crystal, symmetry, functional, remark, magnetic moment [μB/formula unit]
Mn₆RuPtN₂, No. 123, DFT (r2SCAN), another spin order may be lower, 18.86
MnIrCoSn, No. 216, SOGGA11, -, 5.02
Pr₂SnGe₂, No. 127, DFT (r2SCAN), another spin order may be lower, 5.04
rock-salt SrO, Fm-3m, DFT (r2SCAN), -, 0.00
Pd3Te2, R32, r2SCAN+rVV10, -, 0.00
CeCu₂Ge₂, No. 139, DFT (r2SCAN), -, 0.00
HfTiRu₂, No. 225, DFT (r2SCAN), -, 0.00
LaFeGe2, Cmmm, DFT (r2SCAN), -, 0.00